formula	space group	system	functional	remark	result
ordered Rh5Sn0.5Ge2.5	No. 6	-	HSE06 hybrid DFT	-	N(E) within ~0.4 eV of EF 0.374 states/eV per atom
La6Tl4AlGa	No. 12	-	HSE06 hybrid DFT	-	N(E) within ~0.4 eV of EF 0.514 states/eV per atom; energy relative to the composition-weighted average of La3Tl2Ga and La3Tl2Al in their P-3m1 forms -0.326 meV per atom
Pt2NiAgCu8	No. 10	-	optB88-vdW	-	N(E) within ~0.4 eV of EF 0.540 states/eV per atom
Hf3Cu	No. 123	Zn_{Cu} center, 1 in 8	DFT (PBEsol)	-	N(E) within ~0.4 eV of EF 0.888 states/eV per atom
Mg4Zn3	No. 191	Ag_{Mg} center (14-fold site), 1 in 24	r2SCAN meta-GGA	-	N(E) within ~0.4 eV of EF 0.298 states/eV per atom
AuAgCu2	No. 47	-	DFT-LDA	-	N(E) within ~0.4 eV of EF 0.268 states/eV per atom
LiMnIrO6	P312	-	vdW-DF2	doubtful	N(E) within ~0.4 eV of EF 0.549 states/eV per atom; DOS spin polarization near EF -4.03 %; maximum local spin moment 2.318 μ_B
YPd5Ga	No. 123	Al_{Ga} center, 1 in 4	HISS	-	N(E) within ~0.4 eV of EF 0.220 states/eV per atom